HSE06 predicts that Ge2N2O (Cmc21) has a calculated band gap Eg of 4.43 eV.
r2SCAN predicts that TaNiCuZn (F-43m) has a calculated band gap Eg of 0.00 eV.